{"formula": "Mg4CdZnN4", "sg": "No. 65", "xc": "DFT-r2SCAN", "unit cell volume (20 atoms) [Å³]": 332.0, "volume per atom [Å³]": 16.60}
{"formula": "Zr3Sc5Si8", "sg": "C2", "xc": "DFT-PBE", "unit cell volume (Z = 2) [Å³]": 575.0}